Calculated properties

## ZrCu2As2 (space group P-3m1, trigonal)
WC results
cell volume: 84.06 Å³
number of atoms in the cell: 5
volume per atom: 16.81 Å³

## AuInGeO4 (space group I-4)
GGA-PBEsol results
unit-cell volume (14 atoms): 211.7 Å³
volume per atom: 15.12 Å³

## Er2S3 (space group Pnma)
r²SCAN results
unit cell volume: 417.2 Å³
number of formula units Z: 4
volume per atom: 20.86 Å³

## TaLi3O4 (space group I4/mmm, tetragonal)
r²SCAN results
volume of the conventional unit cell (Z = 2): 142.4 Å³

## rosiaite (PbSb2O6)
r²SCAN results
volume of the conventional unit cell: 132.5 Å³
number of atoms in the cell: 9

## WZ InP
GGA-PBE results
cell volume V: 105.5 Å³
number of formula units Z: 2
volume per atom: 26.38 Å³

## CeKPo2 (space group R-3m, rhombohedral)
r2SCAN+rVV10 results
unit cell volume (hexagonal axes, Z = 3): 480.8 Å³
volume per atom: 40.07 Å³

## Ni2PdPtSi2 (space group P3m1, trigonal)
N12 results
remark: doubtful: it relaxed to a cell whose proportions differ from the given one's by over 8%
unit cell volume: 76.35 Å³
number of atoms in the cell: 6
volume per atom: 12.72 Å³

## TiCuLa2O6 (space group C2/c, monoclinic)
HSE results
unit-cell volume (80 atoms): 1022 Å³

## RhCoGe (space group Pnma, orthorhombic)
r²SCAN results
conventional cell volume (Z = 4): 155.5 Å³
volume per atom: 12.96 Å³

## VZrO4 (space group P2/c, monoclinic)
r2SCANh results
volume of the conventional unit cell (Z = 2): 123.7 Å³

## IrMoNbTi (space group F-43m, cubic)
SevenNet-l3i5 (machine-learned potential) results
cell volume: 258.7 Å³
number of atoms in the cell: 16